r2SCAN+rVV10 run on MnRhBi2Sb (Cmmm) finished: volume of the conventional unit cell (20 atoms) = 483.4 Å³
r2SCAN+rVV10 run on Ag1 La1 O2 (No. 166) finished: unit cell volume (hexagonal axes, Z = 3) = 230.6 Å³, volume per atom = 19.22 Å³
GGA-PBEsol run on Ga1 Hf2 N1 (No. 166) finished: cell volume (hexagonal axes) = 181.4 Å³, number of atoms in the cell = 12
r2SCAN+rVV10 run on Al1 Fe1 Mg1 S4 (No. 156) finished: volume of the conventional unit cell (7 atoms) = 142.7 Å³
r2SCAN+U+rVV10 run on O1-CoO₂ finished: conventional cell volume = 29.55 Å³, number of formula units Z = 1, volume per atom = 9.850 Å³
r2SCAN meta-GGA run on B8 Ho4 Si3 (No. 127) finished: unit-cell volume (Z = 2) = 389.7 Å³, volume per atom = 12.99 Å³
GGA-PBEsol run on monazite-type SrCrO₄ finished: volume of the unit cell = 338.2 Å³, number of formula units Z = 4
HISS run on Mg3PtZn2 (P4/mmm) finished: volume of the unit cell (Z = 1) = 102.2 Å³, volume per atom = 17.03 Å³
r2SCAN+rVV10 run on Ge1 Se1 (No. 59) finished: volume of the conventional unit cell (Z = 2) = 90.91 Å³
PET-MAD-S 1.6 (machine-learned potential) run on NiPdSi2O8 (Imm2) finished: volume of the unit cell = 209.0 Å³, number of formula units Z = 2, volume per atom = 8.709 Å³
r2SCAN meta-GGA run on D022-Mn₃Ga finished: unit cell volume (Z = 2) = 106.6 Å³
r2SCAN meta-GGA run on Cr1 O4 W1 (No. 65) (remark: not the ground state) finished: unit cell volume (12 atoms) = 126.1 Å³, volume per atom = 10.51 Å³
SevenNet-l3i5 (machine-learned potential) run on Cd2 Mg1 S2 Te1 (No. 119) finished: unit cell volume (12 atoms) = 338.1 Å³
r2SCAN meta-GGA run on Fe1 Ni2 Pt3 (No. 65) finished: unit cell volume = 160.6 Å³, number of formula units Z = 2, volume per atom = 13.38 Å³
DFT-LDA run on Pd3 Sn1 (No. 225) finished: volume of the unit cell = 245.5 Å³, number of formula units Z = 4
r2SCAN meta-GGA run on Cd2 Te7 Zn5 (No. 160) finished: unit cell volume (hexagonal axes) = 1278 Å³, number of formula units Z = 3
HSE06 hybrid DFT run on MgBeTe2 (I-42d) finished: cell volume V (Z = 4) = 439.7 Å³
r2SCAN+rVV10 run on As1 Pd1 Ru1 (No. 216) finished: volume of the unit cell = 187.8 Å³, number of atoms in the cell = 12, volume per atom = 15.65 Å³
GGA-PBEsol run on cubic CsGeCl3 (Pm-3m) finished: cell volume = 141.5 Å³, number of formula units Z = 1
DFT-LDA run on NaTl-type LiAl finished: cell volume (Z = 8) = 244.8 Å³
r2SCAN meta-GGA run on Ni1 O6 Sb1 Sr2 (No. 87) finished: cell volume V = 241.6 Å³, number of formula units Z = 2
HSE06 hybrid DFT run on Ag3 Rh1 S3 (No. 167) finished: unit-cell volume (hexagonal axes, Z = 6) = 888.3 Å³
rVV10 run on As2 Br2 S1 Se1 (No. 6) finished: cell volume V (6 atoms) = 159.4 Å³
r2SCAN meta-GGA run on Co2 Ge3 (No. 164) finished: unit cell volume = 67.80 Å³, number of atoms in the cell = 5
PW91 run on In3 Lu1 (No. 221) finished: unit cell volume = 98.48 Å³, number of formula units Z = 1, volume per atom = 24.62 Å³
GGA-PBE run on Al1 Ga1 N2 (No. 156) finished: unit cell volume (12 atoms) = 134.4 Å³, volume per atom = 11.20 Å³
r2SCAN meta-GGA run on Al1 Nb1 O6 Ti1 (No. 102) finished: cell volume (Z = 2) = 185.6 Å³
PET-OMat-S (machine-learned potential) run on Hf1 N3 Nb2 (No. 164) finished: cell volume V = 67.60 Å³, number of atoms in the cell = 6, volume per atom = 11.27 Å³
r2SCAN+rVV10 run on Ba4 Cd3 Gd2 S10 (No. 36) finished: unit cell volume = 1992 Å³, number of atoms in the cell = 76
GGA-PBEsol run on Al2Ga2As3Sb (Amm2) finished: volume of the conventional unit cell = 387.8 Å³, number of formula units Z = 2, volume per atom = 24.24 Å³
r2SCAN+U run on Li5 Mn6 O12 (No. 1) finished: cell volume (23 atoms) = 219.9 Å³
GGA-PBEsol run on Cd1 Mg2 (No. 63) finished: volume of the unit cell = 250.6 Å³, number of atoms in the cell = 12